C$_{9}$H$_{16}$N$_{2}$O$_{3}$ (P$\bar{1}$, no. 2)
functional: r²SCAN+rVV10
mean electron mass: 8.90 m_e

BiCa$_{2}$Na$_{3}$O$_{6}$ (Fddd, no. 70)
functional: r²SCAN+SOC
valence spin splitting: 0.00 meV
valence spin splitting coefficient α: 0.00 eV Å
conduction spin splitting: 0.00 meV
conduction spin splitting coefficient α: 0.00 eV Å

(210)-oriented Ca$_{3}$BSb surface (Pm$\bar{3}$m, no. 221)
functional: r²SCAN
surface energy: 0.7 J/m2

Y$_{2}$TbRb$_{3}$Te$_{6}$ (C2/m, no. 12)
functional: r²SCAN+rVV10
remark: 4f levels left out
energy above hull: 0.0 meV/atom
density: 5.11 g/cm³
formation energy with spin-orbit coupling: -1.646 eV/atom

Ca2MgSi2 (P4/mbm)
functional: r²SCAN
mean Bader basin volume (Ca): 14.8 Å³
mean Bader basin volume (Mg): 13.6 Å³
mean Bader basin volume (Si): 37.1 Å³

Mo$_{2}$VS$_{4}$ (C2/m, no. 12)
functional: r²SCAN
nearest neighbours (Mo–S): 2.37 Å
nearest neighbours (V–S): 2.47 Å

Zn$_{8}$Fe$_{4}$Sc (I4/mmm, no. 139)
functional: r²SCAN
absorption of a small sphere in water (400 to 700 nm): 13 μm²/μm³
absorption of a small sphere in water (700 to 1350 nm): 5.2 μm²/μm³

Hf3Fe8Ga (Cm), neutral Ga-on-Fe antisite (site 4 of 4), 36-atom cell
functional: r²SCAN
density of states within about 0.4 eV of the Fermi level: 0.560 states/eV per atom
spin polarisation near the Fermi level: -19.22 %
net spin moment of the cell: 44.39 μB
largest spin moment on one atom: 2.455 μB